Formula; Symmetry; Method; Intralayer hole effective mass [m_0]; Density-of-states mass md* for holes [m_0]; Effective valence band density of states (300 K) [cm⁻³]; Separation of the two highest valence bands in the VBM spin channel [eV]; Separation of the valence-band edges of the two spin channels [eV]
Cl6 Cr1 Sc1; No. 5; r2SCAN+U+rVV10; 5.1; 5.1; 2.9e+20; 0.09; 0.29